Calculated properties

compound, space group, system, observed, method, remark, γ [mJ/(mol K²)]
tetragonal CoNiIn2, P4/mmm, -, -, PBEsol+DMFT, -, 14.956
1T-TiTe2, P-3m1, [11-20] axis strained uniaxially by +0.5%, -, PBEsol+DMFT, -, 3.777
monoclinic Co2CuSn4, C2/m, -, -, PBEsol+DMFT, -, 18.466
rhombohedral ScFe6Ge4(0001) surface, R-3m, 19.6 Å thick, -, PBEsol+DMFT, not the ground state, 311.5
tetragonal ZrNbSn, I4/mmm, -, -, PBEsol+DMFT, -, 4.398
SrNiRuGe2, I-4m2, -, -, PBEsol+DMFT, -, 4.325
tetragonal Zn9Ni2Au, P4/mmm, -, -, PBEsol+DMFT, -, 9.23
orthorhombic ScNiP(0 0 1) surface, Pnma, 7.0 Å thick, -, PBEsol+DMFT, -, 5.631
monoclinic Ni2CuSe6, C2/m, [010] axis strained uniaxially by -2%, -, PBEsol+DMFT, -, 10.719
orthorhombic Zr7TiC2N2, Imm2, -, -, PBEsol+DMFT, -, 21.46
cubic W2MoCr, Fm-3m, -, -, PBEsol+DMFT, "doubtful: the k-mesh, or the interpolation on it, may be too coarse", 7.992
Y2NiP, Amm2, -, -, PBEsol+DMFT, -, 7.444
orthorhombic V2BC, Amm2, -, -, PBEsol+DMFT, -, 6.060
orthorhombic TiCoSi, Pnma, -, -, PBEsol+DMFT, -, 7.374
cubic CoV, Pm-3m, -, -, PBEsol+DMFT, -, 28.90
cubic Cr3Si, Fm-3m, -, -, PBEsol+DMFT, -, 16.548
cubic CoNi7, Fm-3m, -, -, PBEsol+DMFT, -, 179.20
orthorhombic Co6Ni3Cu, Amm2, -, -, PBEsol+DMFT, -, 211.0
monoclinic Ta2SnMoS6Se2, Pm, periodic 1/1 multilayer, -, PBEsol+DMFT, -, 11.17
cubic RuIr3(1 1 1) surface, Pm-3m, 4.4 Å thick, -, PBEsol+DMFT, -, 15.144
tetragonal TiCoCu, I4mm, at 7.5 gigapascals, -, PBEsol+DMFT, -, 9.156
tetragonal Ti2Co4CuRh, P4/mmm, periodic 2/2 multilayer, -, PBEsol+DMFT, -, 33.640
Co2HfZr2S8, C2/m, on the lattice of Mn2HfZr2S8, -, PBEsol+DMFT, -, 51.90
hexagonal Zr3Ti3Al2Si, P-62m, using the Zr3Ti3Sn2Si cell parameters, -, PBEsol+DMFT, -, 29.178
tetragonal ZrRuCo2C, P4/mmm, -, -, PBEsol+DMFT, -, 5.665
monoclinic Y2CoIr2Rh, C2/m, -, -, PBEsol+DMFT, -, 11.826
tetragonal ZrFe4Si2, P42/mnm, -, -, PBEsol+DMFT, -, 37.058
NiFe2Se4, -, "(001)-oriented film, film thickness ~10 Å", -, PBEsol+DMFT, -, 46.011
full-Heusler HfNi2Sn, Fm-3m, -, Sommerfeld coefficient = 6.36 mJ/(mol K²) (Heusler), PBEsol+DMFT, -, 5.032
orthorhombic CaCu3O4, Cmmm, [010] axis strained uniaxially by -0.5%, -, PBEsol+DMFT, -, 25.104
B2 RhAl, -, (110)-plane biaxial strain: -3%, -, PBEsol+DMFT, -, 1.236
rhombohedral PdAgC2, R-3m, -, -, PBEsol+DMFT, -, 4.876